First-principles data

triclinic Bi<sub>2</sub>S<sub>6</sub>O<sub>21</sub> (space group P-1, #2), interstitial H atom, at the allowed chemical potentials that minimize its formation energy
functional: r2SCAN with HSE06 band edges
defect formation energy at mid-gap: 0.69 eV

orthorhombic SrCa<sub>2</sub>Te<sub>3</sub> (space group Immm, #71), interstitial H atom, at the allowed chemical potentials that minimize its formation energy
functional: r2SCAN+rVV10 with HSE06 band edges
defect formation energy at mid-gap: 2.03 eV

MgAgAs-type TiPtGe, vacancy on the Pt sublattice, at the allowed chemical potentials that minimize its formation energy
functional: r2SCAN with HSE06 band edges
remark: further charges may be stable
defect formation energy at mid-gap: 1.82 eV

marcasite FeS2 (space group Pnnm), O on S's site, in the growth that favours it most
functional: r2SCAN with HSE06 band edges
defect formation energy at mid-gap: 1.89 eV

α-gallia, F at the O position, at the allowed chemical potentials that minimize its formation energy
functional: r2SCAN with HSE06 band edges
remark: further charges may be stable
defect formation energy at mid-gap: -0.80 eV

bismuth platinate pyrochlore, Pr at the Bi position, at the chemical potentials of the host's decomposition phases
functional: r2SCAN with HSE06 band edges
defect formation energy at mid-gap: 0.01 eV

tetragonal calcium selenate (space group I4<sub>1</sub>/a, #88), Li at the Ca position, at the chemical potentials of the host's decomposition phases
functional: r2SCAN with HSE06 band edges
defect formation energy at mid-gap: 1.00 eV

3R-tungsten disulphide, interstitial H atom, at the allowed chemical potentials that minimize its formation energy
functional: r2SCAN+rVV10 with HSE06 band edges
defect formation energy at mid-gap: 2.29 eV